{"compound": "triclinic Pb3HgSe4", "space_group": "P1", "method": "GFN1-xTB (tight binding)", "remark": "doubtful", "Hill shear modulus [GPa]": 43.04, "E_VRH [GPa]": 110.7, "ν_H": 0.286, "longitudinal sound velocity v_l (polycrystalline) [km/s]": 3.930, "polycrystalline transverse sound velocity [km/s]": 2.150, "Debye temperature from elastic constants [K]": 242.9}
{"compound": "In2GaAlP2As2", "space_group": "C2", "method": "SevenNet-0 (machine-learned potential)", "Hill shear modulus [GPa]": 26.61, "E_VRH [GPa]": 69.72, "alloy formation enthalpy from the Fmm2 parent compounds Ga3AlP2As2 and In3AlP2As2 [meV/atom]": 4.477, "ν_H": 0.310, "Vickers hardness (empirical model) [GPa]": 4.018, "longitudinal sound velocity v_l (polycrystalline) [km/s]": 4.625}
{"compound": "tetragonal Sc4HfRu", "space_group": "P4/mmm", "method": "PET-MAD-S 1.6 (machine-learned potential)", "Hill shear modulus [GPa]": 36.32, "E_VRH [GPa]": 91.48, "elastic constant C11 [GPa]": 151.7, "elastic constant C12 [GPa]": 11.48, "elastic constant C13 [GPa]": 42.28, "elastic constant C33 [GPa]": 83.49}
{"compound": "BiAlCl6", "space_group": "R-3", "method": "BEEF-vdW", "Hill shear modulus [GPa]": 18.54, "E_VRH [GPa]": 45.28, "elastic constant C11 [GPa]": 48.25, "elastic constant C12 [GPa]": 7.84, "elastic constant C13 [GPa]": 19.77}